crystal; symmetry; functional; real part of the dielectric function at 633 nm; imaginary dielectric function ε2(633 nm)
orthorhombic N5 Sc4 Ta1; Immm; r2SCAN meta-GGA; -2.9; 2.5